CuAuZn4 (C2/m)
functional: DFT-r2SCAN
11 component of the elastic stiffness tensor in Voigt notation: 187 GPa
12 component of the elastic stiffness tensor in Voigt notation: 102 GPa
13 component of the elastic stiffness tensor in Voigt notation: 81.5 GPa
22 component of the elastic stiffness tensor in Voigt notation: 177 GPa
23 component of the elastic stiffness tensor in Voigt notation: 87.7 GPa
33 component of the elastic stiffness tensor in Voigt notation: 194 GPa